According to a learned potential, harmonic, on a structure that the potential relaxed and DFT didn't, BiTeO3F [No. 4] has a MLIP ratio of the top to the bottom of the first phonon gap (1 if gapless) of 1.33, a ZPE (MLIP) of 54.6 meV atom⁻¹ and a S_vib (298 K, MLIP) of 157.2 J/(mol K).

According to PBEsol, harmonic, LiNdSe2 [No. 166] (element: Li) has a top-to-bottom frequency ratio of the lowest-lying gap in the PBEsol phonon spectrum (1 when there is no gap) of 1, a zero-point vibrational energy calculated with PBEsol of 25.3 meV atom⁻¹, a phonon entropy at 298 K calculated with the PBEsol functional of 152.8 J/(mol K), a mean vibration frequency ⟨ω⟩ of lithium atoms with the PBEsol functional of 184 cm⁻¹, a PBEsol average force constant of lithium of 14 N/m and a 1D u_rms (Li, 0 K, PBEsol) of 0.118 Å.

According to PET-OMAD-S (machine-learned potential), ZnSe (zinc selenide) has a coefficient of linear expansion at room temperature averaged over the three principal axes of 6.947 10⁻⁶/K, a Grüneisen γ(300 K) of 0.743, a CP(T = 300 K) of 47.54 J/(mol K) and a S_298.15 of 72.52 J/(mol K). When it is measured, the linear thermal expansion coefficient is 7 10⁻⁶/K (300 K), the Grüneisen parameter is 0.75 (high-temperature value, thermal expansion), the heat capacity is 49 J/(mol K) (polycrystal, CVD) and the standard entropy is 16.8 cal/(mol K) (298 K).

At the PET-OMAD-S (machine-learned potential) level, Ta [Im-3m] shows a coefficient of linear expansion at room temperature averaged over the three principal axes of 7.844 10⁻⁶/K, a Grüneisen γ(300 K) of 1.825, a CP(T = 300 K) of 24.64 J/(mol K) and a S_298.15 of 43.26 J/(mol K). Measurements on it find a linear thermal expansion coefficient of 6.5 10⁻⁶/K (body-centered cubic), a Grüneisen parameter of 1.75 (293 K, from expansion), a heat capacity of 25.3 J/(mol K) (293 K) and a standard entropy of 9.9 cal/(mol K) (298 K).

According to PBEsol, harmonic, Li3YSb2 [P-3m1] (element: Sb) has a top-to-bottom frequency ratio of the lowest-lying gap in the PBEsol phonon spectrum (1 when there is no gap) of 1.21, a zero-point vibrational energy calculated with PBEsol of 39.1 meV atom⁻¹, a phonon entropy at 298 K calculated with the PBEsol functional of 183.6 J/(mol K), a mean vibration frequency ⟨ω⟩ of antimony atoms with the PBEsol functional of 103 cm⁻¹, a PBEsol average force constant of antimony of 92 N/m and a 1D u_rms (Sb, 0 K, PBEsol) of 0.0391 Å.

According to PET-OMAD-S (machine-learned potential), TaSiAs [No. 129] has a lowest zone-centre optic mode frequency (negative when imaginary) of 103.4 cm⁻¹, a coefficient of linear expansion at room temperature averaged over the three principal axes of 8.309 10⁻⁶/K, a linear thermal expansivity normal to the c-axis at room temperature of 8.847 10⁻⁶/K, a c-axis coefficient of thermal expansion (CTE) at room temperature of 7.234 10⁻⁶/K, a Grüneisen γ(300 K) of 1.718 and a CP(T = 300 K) of 68.07 J/(mol K).

According to r2SCAN+rVV10, harmonic, GeIr2Se2S [No. 4] (element: Ge) has a band-edge frequency ratio f_upper/f_lower of the first phononic bandgap calculated with r2SCAN (1 if no gap exists) of 1.06, a zero-point energy EZP from r2SCAN phonons of 40.0 meV atom⁻¹, a S_vib(298 K, r2SCAN) of 163.2 J/(mol K), a centroid of the Ge-projected phonon DOS calculated with r2SCAN of 219 cm⁻¹, a germanium mean force constant ⟨F⟩ calculated with r2SCAN of 220 N/m and a one-dimensional root-mean-square displacement of germanium at 0 K from r2SCAN of 0.0345 Å.

According to PET-OMAD-S (machine-learned potential), fluorite-type AuGa2 has a coefficient of linear expansion at room temperature averaged over the three principal axes of 15.57 10⁻⁶/K, a Grüneisen γ(300 K) of 1.838, a CP(T = 300 K) of 74.46 J/(mol K) and a S_298.15 of 127.68 J/(mol K).

At the a learned potential, harmonic, at constant volume, on a structure that the potential relaxed and DFT didn't level, CsRb2SiF7 [P4/mbm] (element: Rb) shows a harmonic heat capacity at 298 K by a learned potential of 226 J/(mol K).

At the PET-OMAD, anharmonic (SCPH), on a structure that the potential relaxed and DFT didn't level, AgSn4Te4I [No. 87] (temperature: 600) shows a F_vib(600 K, SCPH, MLIP) of -272.8 meV atom⁻¹, a MLP-based SCPH phonon entropy Sph at 600 K of 687 J/(mol K) and a minimum T with no imaginary phonon modes (SCPH + MLIP) of 0.0 K.

According to r2SCAN, harmonic, SrPdH3 [Pm-3m] (at: R) has a band-edge frequency ratio f_upper/f_lower of the first phononic bandgap calculated with r2SCAN (1 if no gap exists) of 1.72, a zero-point energy EZP from r2SCAN phonons of 100.9 meV atom⁻¹, a S_vib(298 K, r2SCAN) of 88.5 J/(mol K), an octahedral rotation mode frequency (r2SCAN, negative means imaginary) of 624 cm⁻¹ and a lowest phonon frequency at the R point (r2SCAN, imaginary modes reported as negative) of 133 cm⁻¹.

At the DFT (PBEsol) level, Zr3TiC4 [Pm-3m] shows a coefficient of linear expansion at room temperature averaged over the three principal axes of 6.100 10⁻⁶/K, a Grüneisen γ(300 K) of 1.707, a CP(T = 300 K) of 150.64 J/(mol K) and a S_298.15 of 127.76 J/(mol K).

According to a learned potential, harmonic, on a structure that the potential relaxed and DFT didn't, CsErCdTe3 [No. 63] (element: Cs) has a MLIP ratio of the top to the bottom of the first phonon gap (1 if gapless) of 1, a ZPE (MLIP) of 16.9 meV atom⁻¹, a S_vib (298 K, MLIP) of 293.4 J/(mol K), a Cs phonon band center (MLIP) of 54 cm⁻¹ and a one-dimensional root-mean-square displacement of cesium at 298 K (MLIP) of 0.160 Å.

According to PBEsol, harmonic, at constant volume, TiAuGa [No. 216] (element: Au) has a vibrational heat capacity at 298 K from PBEsol harmonic phonon calculations of 70.2 J/(mol K).

According to DFT (PBEsol), half-Heusler TiNiSb has a lowest zone-centre optic mode frequency (negative when imaginary) of 214.3 cm⁻¹, a coefficient of linear expansion at room temperature averaged over the three principal axes of 9.672 10⁻⁶/K, a Grüneisen γ(300 K) of 1.710, a CP(T = 300 K) of 73.47 J/(mol K) and a S_298.15 of 97.38 J/(mol K).

At the PBEsol+DMFT at 600 K level, quadruple perovskite CaPd3V4O12 shows a magnetic-ion share of the DMFT DOS at the gap edge where that share is smaller (0 if gapless or if a wide band sets the gap) of 0.0 % and an electronic heat capacity coefficient by DMFT of 56 mJ/(mol K²).